r²SCAN gives Ba2CaLu2O6 (space group I4/mmm) a V/N of 16.6 Å³ per atom. r2SCAN, of the electrons alone, at long wavelengths gives CaTb4Si3O13 (space group P6_3) a refraction index of 1.851 and a refractive index anisotropy (Δn) of 0.010. GGA-PBEsol gives AgZnPO4 (space group I-4) an ε(0) of 7.7. r2SCAN+rVV10 gives LiSrScTe3 (space group Cmcm) a total magnetic moment per atom of 0.00 μ_B/atom. GGA-PBEsol predicts that Pt4SiH2 (space group P4/mmm) has a resistivity ρ at 300 K of 5.1 uOhm cm. GGA-PBEsol gives Ba2LaVO6 (space group Cmc21) a minimum principal strain per unit electric field along the polar axis of 1.0 pC/N, a maximum thickness-shear mode (TSM) coupling k² of 0.1 %, a highest e31,f of a substrate-clamped film of 0.25 C m⁻² and a max. harvester FoM e31,f²/ε of 0.5 GPa. TPSS gives Zr_Hf^{0} in HfZrC2 (space group P4/mmm) (32 atoms per supercell, pure elements as reference) (remark: doubtful: it includes the strain energy of another functional's geometry) a formation energy of 0.16 eV. r²SCAN gives MgTiGa6 (space group Fm-3m) a total magnetic moment per atom of 0.00 μ_B/atom. r²SCAN gives the (110) surface of CoNiSi4 (space group I41/amd) (5.7 Å film) (remark: doubtful: it includes the strain energy of another functional's geometry) a surface formation energy of 1.82 J m-2. PET-OMat-S+D3(BJ) (machine-learned potential) gives Sc4C3 (space group R-3m) (remark: without LO-TO splitting) a maximum zone-center phonon frequency (no LO-TO splitting) of 601 1/cm. linear response in PBEsol gives Li4Pb7 (space group Immm) a λe-ph of 0.74. GGA-PBEsol gives SrPd3Cu2 (space group P6/mmm) a density ρ of 8.68 g/cm³ and a total DOS at the Fermi energy of 0.41 per eV per atom.